Simulation summary

L10 PtZn was studied in PBE, where its unit cell volume equals 29.24 Å³, its number of formula units Z equals 1 and its volume per atom equals 14.62 Å³.
WAl5 (R32, rhombohedral) was studied in HSE06, where its unit cell volume (hexagonal axes) equals 273.5 Å³ and its number of atoms in the cell equals 18.
Rb2HgF6 (Fm-3m, cubic) was studied in HISS, where its unit cell volume (Z = 4) equals 677.8 Å³.
Nb3RuMo4 (P4/mmm, tetragonal) was studied in PBEsol, where its unit cell volume equals 127.0 Å³ and its number of formula units Z equals 1.
Within r2SCAN, CaMg2CrN4 (Pmn21, orthorhombic) is found to have a unit cell volume (16 atoms) of 208.6 Å³.
Within PET-OMat-S (machine-learned potential), HfTiC2 (R-3m, rhombohedral) is found to have a unit cell volume (hexagonal axes) of 136.7 Å³ and a number of formula units Z of 3.
Within r2SCAN, Cs7KZr4Ti6Ge6O35Te (P1, triclinic) is found to have a unit cell volume of 1057 Å³ and a number of formula units Z of 1.
cubic trivanadium silicide was studied in SevenNet-0 (machine-learned potential), where its unit cell volume equals 104.4 Å³ and its number of atoms in the cell equals 8.
half-Heusler LuPtBi was studied in RPBE, where its unit cell volume (Z = 4) equals 305.8 Å³.
Within PBE+D3, pyrochlore lanthanum hafnate is found to have a unit cell volume (Z = 8) of 1250 Å³.
Sc2PbSnO6 (R-3, rhombohedral) was studied in PBE, where its unit cell volume (hexagonal axes) equals 437.3 Å³ and its number of atoms in the cell equals 30.
Within r2SCAN, Ga2SiO5 (Pnnm, orthorhombic) is found to have a unit cell volume (32 atoms) of 372.3 Å³.
Within PBE, TiFe5Si4 (Immm, orthorhombic) is found to have a unit cell volume of 435.6 Å³, a number of formula units Z of 4 and a volume per atom of 10.89 Å³.
Within optPBE-vdW, MgCd4O5 (I4/m, tetragonal) is found to have a unit cell volume of 259.8 Å³ and a number of atoms in the cell of 20.
Within r2SCAN+D3(BJ)-ATM, Au4GeBi2S (I4/mmm, tetragonal) is found to have a unit cell volume (16 atoms) of 340.5 Å³.
Within rev-vdW-DF2, Ta2S5 (C2/m, monoclinic) is found to have a unit cell volume of 592.8 Å³, a number of formula units Z of 4 and a volume per atom of 21.17 Å³.